We ran DFT-PBEsol on Fe$_{3}$PtN (space group Pm$\bar{3}$m, #221) and found that its current weighted mean free path at 300 K is 8.3 nm and its currents spin polarisation towards the majority is 54 %.
When MnIr$_{4}$ (space group I4/m, #87) is calculated with DFT-PBEsol, the current weighted mean free path at 300 K is 4.9 nm and the size of the currents spin polarisation is 0.0 %.